DFT results

MS2 predicts that CsScSe2O6 (space group #62) has a cell volume of 705.6 Å³, a number of atoms in the cell of 40 and a volume per atom of 17.64 Å³.
r2SCAN predicts that Hg2Pt (space group #123) has a cell volume of 67.02 Å³ and a number of formula units Z of 1.
rev-vdW-DF2 gives ordered SnS0.5Se0.5 (space group #11) a cell volume (8 atoms) of 208.5 Å³ and a volume per atom of 26.06 Å³.
r2SCAN predicts that In4Pd3Rh (space group #123) has a cell volume of 137.5 Å³, a number of formula units Z of 1 and a volume per atom of 17.19 Å³.